Simulation summary

[r2SCAN] hexagonal Sr2Ge (P6_3/mmc, no. 194): sunlight absorbed by an opaque piece = 55 %, daylight through a 10 nm film = 24 %, width of hyperbolic range = 0.00 eV, mean interband ε2 from 800 to 2500 nm = 7.3
[r2SCAN] HgCd3O4 (Pmn21): sunlight absorbed by an opaque piece = 83 %, daylight through a 10 nm film = 77 %, width of hyperbolic range = 0.00 eV, mean interband ε2 from 800 to 2500 nm = 3.5
[r2SCAN] orthorhombic BaIr2Ga2 (Fddd, no. 70): sunlight absorbed by an opaque piece = 50 %, daylight through a 10 nm film = 27 %, width of hyperbolic range = 0.00 eV, mean interband ε2 from 800 to 2500 nm = 30
[r2SCAN] hexagonal Ca3Ag3Sb2As (P-62m, no. 189): sunlight absorbed by an opaque piece = 58 %, daylight through a 10 nm film = 26 %, width of hyperbolic range = 0.00 eV, mean interband ε2 from 800 to 2500 nm = 4.0